[SOGGA] In3Ga2As3Sb2 (Imm2), (100) surface, 8.6 Å film: surface IP = 4.5 eV
[r²SCAN+rVV10] LaMg (100)/AgScSe2 (10-10) junction: smallest cross-interface atomic separation = 2.95 angstrom, potential step due to the interface dipole = -2.25 eV